Computed values

Task: estimate the PBEsol result for rhombohedral C3 Ge1 Si10 (R3m).
Answer: cell volume (hexagonal axes) 654.6 Å³ and number of formula units Z 3

Task: estimate the MACE-MPA-0 (machine-learned potential) result for rhombohedral ordered HgS$_{0.6}$Se$_{0.4}$ (R3m).
Answer: cell volume (hexagonal axes) 860.1 Å³ and number of atoms in the cell 30

Q: What does r2SCAN give for rhombohedral Bi1 Nb1 O6 Sr2 (R3)?
A: The cell volume (hexagonal axes) is 458.1 Å³ and the number of formula units Z is 3.

Q: What does GAM give for Zr8LiPdAg2 (I4/mmm)?
A: The cell volume (24 atoms) is 514.9 Å³.

Task: estimate the r2SCAN result for orthorhombic Ni1 Pd1 Ti2 (Cmmm).
Answer: cell volume 114.1 Å³ and number of atoms in the cell 8

Q: What does HSE06 give for YCuPdIn (F-43m)?
A: The cell volume is 303.6 Å³ and the number of atoms in the cell is 16.

Q: What does PBEsol give for tetragonal ordered In$_{0.5}$Ga$_{0.5}$As (P$\bar{4}$m2)?
A: The cell volume is 304.4 Å³ and the number of atoms in the cell is 12.

Q: What does r2SCAN+U give for trigonal Fe1 K3 O8 V2 (P$\bar{3}$m1)?
A: The cell volume (Z = 1) is 204.1 Å³.